First-principles data

- sodium tetrafluoroaluminate (Cmcm): a symmetry test for piezoelectricity largest harvesting figure e31,f²/ε 0.0 GPa, hydrostatic piezoelectric coefficient 0.0 pC/N, largest piezoelectric shear coefficient 0.0 pC/N, largest coupling of a shear thickness vibration 0.0 %
- ordered K0.5Na0.5IO3 (P2_1/c): a symmetry test for piezoelectricity largest harvesting figure e31,f²/ε 0.0 GPa, hydrostatic piezoelectric coefficient 0.0 pC/N, largest piezoelectric shear coefficient 0.0 pC/N, largest coupling of a shear thickness vibration 0.0 %
- Ca2MgTeO6 (R-3): a symmetry test for piezoelectricity largest harvesting figure e31,f²/ε 0.0 GPa, hydrostatic piezoelectric coefficient 0.0 pC/N, largest piezoelectric shear coefficient 0.0 pC/N, largest coupling of a shear thickness vibration 0.0 %